First-principles data

Task: estimate the revTPSS result for Al2HgSe4 (P-42m, tetragonal).
Answer: unit cell volume 182.3 Å³ and number of atoms in the cell 7

Q: What does PET-MAD-S 1.6+D3(BJ) (machine-learned potential) give for Hg2I4BrCl (P1, triclinic)?
A: The unit cell volume is 297.9 Å³ and the number of atoms in the cell is 8.

Task: estimate the PBEsol result for In2AlN3 (I-4m2).
Answer: unit cell volume (12 atoms) 163.6 Å³ and volume per atom 13.63 Å³

Task: estimate the PBEsol result for NaYSn2O6 (P4/mmm).
Answer: unit cell volume 128.6 Å³, number of atoms in the cell 10 and volume per atom 12.86 Å³

Q: What does PET-MAD-S 1.6+D3(BJ) (machine-learned potential) give for Rb3KCsF5 (Cm, monoclinic)?
A: The unit cell volume (20 atoms) is 441.6 Å³.

Task: estimate the r2SCAN result for Sc3PdCu8 (R-3m).
Answer: unit cell volume (hexagonal axes) 520.9 Å³, number of formula units Z 3 and volume per atom 14.47 Å³

Q: What does LDA give for Ru3As2 (P-3m1, trigonal)?
A: The unit cell volume (5 atoms) is 73.95 Å³.

Q: What does r2SCAN give for InHg2AgSe2S2 (Pc, monoclinic)?
A: The unit cell volume is 432.3 Å³ and the number of atoms in the cell is 16.

Q: What does r2SCAN give for rubidium iodide (P6_3/mmc, hexagonal)?
A: The unit cell volume (4 atoms) is 203.2 Å³ and the volume per atom is 50.80 Å³.

Q: What does PBE give for IrV2B6 (P-6m2, hexagonal)?
A: The unit cell volume is 77.67 Å³ and the number of formula units Z is 1.

Task: estimate the r2SCAN result for Ga2FeGe (P2_1/c, monoclinic).
Answer: unit cell volume (Z = 4) 248.8 Å³ and volume per atom 15.55 Å³

Q: What does r2SCAN+D3(BJ) give for GaAl3As3Sb (R3m)?
A: The unit cell volume (hexagonal axes) is 577.7 Å³, the number of atoms in the cell is 24 and the volume per atom is 24.07 Å³.